1. Fr5CuPoO2 [P4/mmm]: r2SCAN+rVV10 average Bader volume per Fr atom 43.2 Å3, average Bader volume per Cu atom 25.5 Å3, average Bader volume per Po atom 64.2 Å3, average Bader volume per O atom 17.2 Å3
2. Ga3PdY4 [Pmm2]: DFT (r2SCAN) average Bader volume per Y atom 17.6 Å3, average Bader volume per Pd atom 31.0 Å3, average Bader volume per Ga atom 29.0 Å3
3. ordered Sr0.75Ca0.25O [Cmmm]: DFT (r2SCAN) average Bader volume per Sr atom 16.6 Å3, average Bader volume per Ca atom 12.6 Å3, average Bader volume per O atom 17.0 Å3
4. GaCoIr2 [P4/mmm]: DFT (r2SCAN) average Bader volume per Ir atom 17.3 Å3, average Bader volume per Co atom 9.5 Å3, average Bader volume per Ga atom 9.5 Å3